r2SCAN+rVV10 shifted to the HSE06 gap gives orthorhombic ordered ZrI0.5Cl2.5 [Amm2, no. 38] a long-wavelength index of refraction of 2.90, a high-frequency relative permittivity of 8.39, an optical birefringence (λ → ∞) of 2.274, a birefringence (λ = 589 nm) of 1.395, a lowest photon energy with direct absorption coefficient α_dir ≥ 1 μm⁻¹ of 1.19 eV and a theoretical energy difference ΔE (absorption onset minus band gap) of 0.23 eV.

r2SCAN+rVV10 gives zirconium strontium oxynitride glass (Sr/(Zr+Sr) = 0.47, N/(N+O) = 0.17) (remark: a learned potential made the glass) an electronic dielectric constant ε_el of 4.14 and a static dielectric constant (electronic + ionic) of 17.3.

r2SCAN gives CaBe2Ge2-type SrPt2As2 a Sr 4d PDOS at E_F (states/eV/Sr atom) of 0.41, a Pt 5d PDOS at E_F (states/eV/Pt atom) of 0.54, an As 4s PDOS at E_F (states/eV/As atom) of 0.083 and an As 4p PDOS at E_F (states/eV/As atom) of 0.57.

LDA predicts that MgPb3S4 [P3m1] has an ε_∞ (isotropic average) of 7.484 and a long-wavelength refractive index n_∞ averaged over polarisation directions of 2.736.

r2SCAN+rVV10 with HSE06 band edges predicts that mercury-site lithium in tetragonal ordered Mg0.5Hg0.5SnAs2 [I-4, no. 82] has a (0/−1) defect level above the top of the valence band of 0.01 eV and a (0/−1) defect level below the bottom of the conduction band of 0.44 eV.

r2SCAN gives Na2SO3 [P-3] (at 300 K) a volumetric specific heat at constant volume of 2.44 MJ/(m³ K).

r2SCAN+D3(BJ) predicts that hexagonal zirconium tungsten molybdenum sulfide (ZrWMo2S8) [P-6m2, no. 187] has an electronic DOS in a window of about ±0.4 eV centered on the Fermi energy of 0.135 states/eV per atom.

r2SCAN+rVV10 gives fcc Au (111) deposited on cubic FeSi (110), fit 4 a shortest interfacial contact distance of 2.34 Å and an interface dipole barrier of -0.0567 eV.

PBEsol gives MgNiAgIn [P-42m] a formation enthalpy of -0.17 eV atom⁻¹.

HSE06 with spin–orbit coupling predicts that electrons in Mg2ZrSnO6 [R3] has a largest ratio of power factor to scattering time at 300 K with a thermopower of at least 100 μV/K in magnitude of 3.1 ×10¹⁰ W/(m K² s).

r2SCAN predicts that tetragonal Hf-Ti-V compound HfTi2V [P4/mmm, no. 123] has a smallest spin wave velocity of 27 km s⁻¹.

r2SCAN gives AlO(OH) [Pmn21] (at 600 K) a lattice thermal conductivity along the a axis within a single 100 nm grain of 15 W m⁻¹ K⁻¹, an intragrain lattice thermal conductivity along b for a grain size of 100 nm of 8.5 W m⁻¹ K⁻¹ and a c-axis κ_ph within one 100 nm crystallite of 9.2 W m⁻¹ K⁻¹.